## ScPdZn (P-62m)
DFT (r2SCAN) results
distance to the convex hull: 30 meV atom⁻¹
cohesive energy: 3.91 eV/atom
density of states at the Fermi level: 0.77 per eV per atom
unrenormalised electronic heat capacity coefficient: 5.43 mJ/(mol K²)
mass density: 7.01 g/cm³

## Pt3MgSi2 (C2/m)
DFT (r2SCAN) results
distance to the convex hull: 74 meV atom⁻¹
cohesive energy: 5.42 eV/atom
density of states at the Fermi level: 0.28 per eV per atom
unrenormalised electronic heat capacity coefficient: 4.02 mJ/(mol K²)
mass density: 11.49 g/cm³
ΔHf (incl. SOC): -0.710 eV/atom

## Sn3Au4AgCa2 (P-4m2)
DFT (r2SCAN) results
distance to the convex hull: 53 meV atom⁻¹
cohesive energy: 3.52 eV/atom
density of states at the Fermi level: 0.37 per eV per atom
unrenormalised electronic heat capacity coefficient: 8.8 mJ/(mol K²)
mass density: 9.37 g/cm³
ΔHf (incl. SOC): -0.481 eV/atom

## Co2RhZnC (P4/mmm)
PBEsol+DMFT results
γ: 26.030 mJ/(mol K²)

## NiTa2O6 (P321)
r²SCAN+U results
S_vib(50 K): 9.0 J/(mol K)
S_vib(100 K): 36.0 J/(mol K)
S_vib(200 K): 102.6 J/(mol K)
S_vib(298 K): 162.9 J/(mol K)
S_vib(600 K): 296.1 J/(mol K)
S_vib(1000 K): 405.0 J/(mol K)

## Au8In2Sb (P-1)
DFT (r2SCAN) results
distance to the convex hull: 52 meV atom⁻¹
cohesive energy: 3.22 eV/atom
density of states at the Fermi level: 0.30 per eV per atom
unrenormalised electronic heat capacity coefficient: 7.7 mJ/(mol K²)
mass density: 14.17 g/cm³
ΔHf (incl. SOC): -0.054 eV/atom

## Nb2Si3C5 (I-4m2), -2.4% biaxial strain parallel to (001)
PBEsol+DMFT results
γ: 6.43 mJ/(mol K²)

## SrPdF4 (I4/mcm)
DFT (r2SCAN) results
S_vib(50 K): 14.4 J/(mol K)
S_vib(100 K): 49.2 J/(mol K)
S_vib(200 K): 113.4 J/(mol K)
S_vib(298 K): 162.6 J/(mol K)
S_vib(600 K): 259.2 J/(mol K)
S_vib(1000 K): 333.6 J/(mol K)